Meep, on r²SCAN with the gap of HSE06 gives M-type GdTaO4 (C2/c) a 193 nm extinction ratio as a wire-grid polarizer of 14.7 dB and a wire-grid polarizer transmittance at 193 nm of 17 %.
Meep, on r²SCAN with the gap of HSE06 predicts that SrTa2N4 (Pnma) has a 193 nm extinction ratio as a wire-grid polarizer of 32.3 dB and a wire-grid polarizer transmittance at 193 nm of 27 %.
Meep, on r²SCAN with the gap of G0W0@r²SCAN predicts that Sc2GeTe4 (C2/m) (gap: G0W0, wavelength: 193, period: 100, width: 30, height: 150) has a 193 nm extinction ratio as a wire-grid polarizer of 12.8 dB and a wire-grid polarizer transmittance at 193 nm of 26 %.
Meep, on r²SCAN gives La9Co2In3 (P-3m1) a 193 nm extinction ratio as a wire-grid polarizer of 7.5 dB and a wire-grid polarizer transmittance at 193 nm of 27 %.